First-principles data

formula & symmetry & functional & result \\
\hline
Co₅NiAl₆ & No. 10 & MEAM (force field) & cell volume 141.0 Å³; number of formula units Z 1 \\
LiIrS₂ & No. 166 & PET-MAD-S 1.6 (machine-learned potential) & unit cell volume (hexagonal axes, 12 atoms) 191.2 Å³ \\